In3Ru2Ce2 (Pnma, #62), recoil-free γ-ray resonance absorption by ruthenium-99
functional: r2SCAN
mean IS (vs. metallic Ru): -0.55 mm/s

SmRu2 (P63/mmc), 99Ru Mössbauer spectrum
functional: r2SCAN
mean IS (vs. metallic Ru): 0.12 mm/s

ruthenium (Fmm2, #42), recoil-free γ-ray resonance absorption by ruthenium-99
functional: r2SCAN
mean IS (vs. metallic Ru): 0.03 mm/s

Nb2Ru3Si2 (R3m), 99Ru Mössbauer spectrum
functional: r2SCAN
mean IS (vs. metallic Ru): -0.23 mm/s